intermetallic FeCo₃Ag (No. 63) by PET-OMat-S (machine-learned potential) => volume of the conventional unit cell (20 atoms) 248.6 Å³
La4Mn2FeCoSn4 (I-42m) by PBE => volume of the conventional unit cell 607.3 Å³, number of atoms in the cell 24, volume per atom 25.30 Å³